DFT results

In the lab, Y2C (R-3m) shows a band gap of 0 eV (metallic, no gap). Calculations on Y2C electride (space group R-3m) with HISS yield a calculated band-gap energy of 0.00 eV.
With r²SCAN with HSE06 band edges, we obtain for Ga2AsP (110) with a hafnium monosilicide overlayer (remark: this method failed a lab check: a barrier's change between two contacts on one III–V crystal; this method failed a lab check: a barrier's change between two nitrides or other such compounds on Si or Ge) a Schottky barrier Φn of 0.96 eV and a Schottky barrier Φp of 0.85 eV.
Calculations on KP(001) (space group P2_12_12_1) (top layer K, then P) with r²SCAN+rVV10 (remark: The ionisation energy lies outside the usual range, so it may be wrong) yield a γ_surf of 0.33 J m-2.
Calculations on BiTiRuO6 (space group P312) with r2SCAN yield a max. atomic moment of 1.54 Bohr magnetons, a net magnetization of 0.00 T and an energy by which FM order is favored over the best competing order of -36 meV per magnetic atom.
With LDA, we obtain for Ca8Bi3AsO2 (space group Amm2) a calculated minimum direct energy gap of 1.236 eV.
With r2SCAN, we obtain for Cu4TiS4 (space group I-42m) a thermal expansion coefficient along the a axis at 300 K of 14.3 ppm/°C, a coefficient of linear thermal expansion (CLTE) parallel to b at 300 K of 14.3 ppm/°C and a linear thermal expansion coefficient along the c axis at 300 K of 9.8 ppm/°C.
Calculations on Cs2PdPo2 (space group Immm) with r²SCAN+rVV10 yield a distance to the convex hull of 0.0 meV per atom, a cohesive energy (E_coh) of 2.98 eV atom⁻¹, a D_calc of 6.52 g/cc and a formation energy with SOC of -0.746 eV atom⁻¹.
Calculations on FrCsNaSb (space group P-3m1) with r2SCAN yield a ΔEf of -0.53 eV atom⁻¹.